Simulation summary

crystal	space group	theory	magnetic moment [μB/formula unit]
CaMg₂Pt	Pnma	DFT (r2SCAN)	0.00